DFT results

La<sub>3</sub>Y<sub>2</sub>Si<sub>5</sub> (C2/m, #12) by r2SCAN meta-GGA (remark: the magnetic order is undecided) => largest atom-resolved magnetic moment 0.13 μB, volume magnetization μ<sub>0M</sub> 0.00 T, modulus of the electron spin polarization P(E<sub>F</sub>) 0.00 %, E(lowest non-FM order) − E(FM) -3 meV per magnetic atom
BaGdO (P2<sub>1</sub>/c, #14) by r2SCAN meta-GGA => largest atom-resolved magnetic moment 6.92 μB, volume magnetization μ<sub>0M</sub> 0.00 T, modulus of the electron spin polarization P(E<sub>F</sub>) 5 %
Co<sub>2</sub>ZrAl (Fm-3m, #225) by r2SCAN meta-GGA => largest atom-resolved magnetic moment 1.27 μB, volume magnetization μ<sub>0M</sub> 0.00 T, modulus of the electron spin polarization P(E<sub>F</sub>) 0.00 %, E(lowest non-FM order) − E(FM) -56 meV per magnetic atom [expt.: saturation moment per atom 0.152 μB (at 4.2 or 5 K)]
TiMnCo<sub>4</sub>Ge<sub>2</sub> (I4<sub>1</sub>/amd, #141) by r2SCAN meta-GGA => largest atom-resolved magnetic moment 3.32 μB, volume magnetization μ<sub>0M</sub> 0.86 T, modulus of the electron spin polarization P(E<sub>F</sub>) 100 %, E(lowest non-FM order) − E(FM) 129 meV per magnetic atom [expt.: Co2Mn0.5Ti0.5Ge (alloy, Fm-3m): saturation moment per atom 0.85 μB (low temperature compared to Tc, SQUID magnetometry)]